## monazite-type calcium selenate
r²SCAN results
volume of the unit cell: 314.9 Å³
number of atoms in the cell: 24
volume per atom: 13.12 Å³

## gallium(III) antimonide (space group #166)
CHGNet 0.3.0 (machine-learned potential) results
volume of the unit cell (hexagonal axes, Z = 6): 361.9 Å³

## B3 aluminum monophosphide
revPBE results
volume of the unit cell (8 atoms): 169.9 Å³

## ZrSnSe₄ (space group #10)
rev-vdW-DF2 results
volume of the unit cell (6 atoms): 155.5 Å³
volume per atom: 25.92 Å³